Computed values

DFT-HSE06 predicts that Mn3Pb intermetallic (P4mm, No. 99) has an electronic density of states near the Fermi level (within about 0.4 eV) of 0.389 states/eV per atom, a shear modulus (VRH average) of 35.95 GPa, a Young's modulus (Voigt–Reuss–Hill average) of 89.11 GPa, a second-order elastic constant C11 of 101.7 GPa, a second-order elastic constant C12 of 32.99 GPa and a second-order elastic constant C13 of 34.39 GPa. BEEF-vdW gives Co2HfSi2 (I4/mmm) an electronic density of states near the Fermi level (within about 0.4 eV) of 0.569 states/eV per atom. DFT-r2SCAN gives La2Ti4CoIr3 intermetallic (Amm2, No. 38) an electronic density of states near the Fermi level (within about 0.4 eV) of 0.860 states/eV per atom, a maximum phonon frequency at Γ (simulation cell) of 321.6 cm-1 and an energy of mixing ΔE_mix (reference states: LaTi2Ir2 and LaTi2Co2, both in space group I4/mmm) of 0.187 meV per atom. DFT-HSE06 gives Rh2In9 (P21/c) an electronic density of states near the Fermi level (within about 0.4 eV) of 0.272 states/eV per atom. mTASK gives the neutral manganese vacancy in MnFe2Al intermetallic (F-43m, No. 216) (supercell size: 32 atoms) an electronic density of states near the Fermi level (within about 0.4 eV) of 0.691 states/eV per atom, a spin polarisation of the electronic states near the Fermi level of -6.12 %, a total spin moment ms of the cell of 20.25 μB and a largest on-site spin moment of 3.734 μB. DFT-PBEsol predicts that an aluminum-on-chromium substitution in cubic chromium nitride (x_Al = 12.5%) (remark: not the ground state; doubtful) has an electronic density of states near the Fermi level (within about 0.4 eV) of 0.719 states/eV per atom, a spin polarisation of the electronic states near the Fermi level of 66.88 %, a total spin moment ms of the cell of 12.32 μB and a largest on-site spin moment of 2.101 μB. r²SCAN+SOC predicts that the neutral rhodium vacancy (site 4 of 4) in Sc2TaRh9 intermetallic (P4/mmm, No. 123) (supercell size: 48 atoms) has an electronic density of states near the Fermi level (within about 0.4 eV) of 0.869 states/eV per atom. DFT-HSE06 predicts that BaAuZn2Ga intermetallic (I4mm, No. 107) has an electronic density of states near the Fermi level (within about 0.4 eV) of 0.404 states/eV per atom.